DFT-r2SCAN run on Sc8IrCu2 (C2/m) finished: average QTAIM charge of Sc = 1.24 e, average QTAIM charge of Ir = -3.97 e, average QTAIM charge of Cu = -2.96 e
r²SCAN+rVV10 run on C13H8Cu2N3O4 (Cc) finished: average QTAIM charge of Cu = 0.96 e, average QTAIM charge of C = 0.49 e, average QTAIM charge of O = -1.24 e, average QTAIM charge of N = -1.37 e, average QTAIM charge of H = 0.11 e
r²SCAN+rVV10 run on C14H12Cl3N5Os (C2/c) finished: average QTAIM charge of Os = 1.86 e, average QTAIM charge of C = 0.13 e, average QTAIM charge of N = -0.76 e, average QTAIM charge of H = 0.16 e, average QTAIM charge of Cl = -0.58 e
DFT-r2SCAN run on CaLa2Cu (P4/mmm) finished: average QTAIM charge of Ca = 0.99 e, average QTAIM charge of La = 0.32 e, average QTAIM charge of Cu = -1.63 e
r²SCAN+rVV10 run on YBi2 (I4/mcm) finished: average QTAIM charge of Y = 1.65 e, average QTAIM charge of Bi = -0.82 e
r²SCAN+rVV10 run on ClF3 (Pnma) finished: average QTAIM charge of Cl = 1.36 e, average QTAIM charge of F = -0.45 e
DFT-r2SCAN run on Sr8In2Sn (C2/m) finished: average QTAIM charge of Sr = 1.10 e, average QTAIM charge of In = -2.95 e, average QTAIM charge of Sn = -2.90 e
DFT-r2SCAN run on RuPtAl2 (Fm-3m) finished: average QTAIM charge of Ru = -1.74 e, average QTAIM charge of Pt = -2.62 e, average QTAIM charge of Al = 2.18 e
r²SCAN+U run on Cs3Rb2PuO6 (C2/m) finished: average QTAIM charge of Cs = 0.82 e, average QTAIM charge of Rb = 0.84 e, average QTAIM charge of Pu = 2.70 e, average QTAIM charge of O = -1.14 e
DFT-r2SCAN run on Ti5MoIn2 (I4/mmm) finished: average QTAIM charge of Ti = 0.80 e, average QTAIM charge of Mo = -1.95 e, average QTAIM charge of In = -1.01 e
DFT-r2SCAN run on ZrCuGa2 (P4/mmm) finished: average QTAIM charge of Zr = 1.37 e, average QTAIM charge of Cu = -0.47 e, average QTAIM charge of Ga = -0.45 e
DFT-r2SCAN run on Zr3Pd4Bi2Sb2 (I-42m) finished: average QTAIM charge of Zr = 1.68 e, average QTAIM charge of Pd = -1.00 e, average QTAIM charge of Bi = -0.30 e, average QTAIM charge of Sb = -0.21 e
DFT-r2SCAN run on Pd3CuAg2 (P-3m1) finished: average QTAIM charge of Pd = -0.16 e, average QTAIM charge of Cu = 0.25 e, average QTAIM charge of Ag = 0.12 e
DFT-r2SCAN run on Ca2IrZn7 (P-4m2) finished: average QTAIM charge of Ca = 1.40 e, average QTAIM charge of Ir = -1.15 e, average QTAIM charge of Zn = -0.24 e
r²SCAN+rVV10 run on Ga2AtBr (C2/m) finished: average QTAIM charge of Ga = 0.46 e, average QTAIM charge of At = -0.35 e, average QTAIM charge of Br = -0.56 e
DFT-r2SCAN run on BaPtAl2 (R-3m) finished: average QTAIM charge of Ba = 1.15 e, average QTAIM charge of Pt = -3.84 e, average QTAIM charge of Al = 1.34 e
DFT-r2SCAN run on Ag8Si (I4/mmm) finished: average QTAIM charge of Ag = 0.00 e, average QTAIM charge of Si = 0.03 e
DFT-r2SCAN run on MgPtIn4 (I4/mcm) finished: average QTAIM charge of Mg = 1.55 e, average QTAIM charge of Pt = -1.75 e, average QTAIM charge of In = 0.05 e
DFT-r2SCAN run on Ba6Mn5OS15 (C222_1) finished: average QTAIM charge of Ba = 1.52 e, average QTAIM charge of Mn = 1.39 e, average QTAIM charge of O = -1.13 e, average QTAIM charge of S = -1.00 e
DFT-r2SCAN run on ZnSc6S4 (Cmcm) finished: average QTAIM charge of Zn = -2.11 e, average QTAIM charge of Sc = 1.46 e, average QTAIM charge of S = -1.66 e
DFT-r2SCAN run on Ca2Ag4Al5 (Fmmm) finished: average QTAIM charge of Ca = 1.40 e, average QTAIM charge of Ag = -1.41 e, average QTAIM charge of Al = 0.57 e
DFT-r2SCAN run on Hf3Zr2Si4 (P2_1/c) finished: average QTAIM charge of Hf = 1.24 e, average QTAIM charge of Zr = 1.40 e, average QTAIM charge of Si = -1.63 e
DFT-r2SCAN run on HfNi9Sn2 (P4/mmm) finished: average QTAIM charge of Hf = 1.59 e, average QTAIM charge of Ni = -0.30 e, average QTAIM charge of Sn = 0.57 e
DFT-r2SCAN run on YIr4Ge6 (I-42m) finished: average QTAIM charge of Y = 1.85 e, average QTAIM charge of Ir = -0.99 e, average QTAIM charge of Ge = 0.35 e